Calculated properties

formula	space group	system	method	longest S bond length in the first coordination shell [angstrom]	relative volume variation [%]
Bi2O2S	Pnnm, no. 58	under 4.5 GPa	HSE06	3.776	-6.141